Calculated properties

With DFT (r2SCAN), we obtain for ZnAlSbS (#160) a unit cell volume (hexagonal axes) of 296.3 Å³ and a number of formula units Z of 3.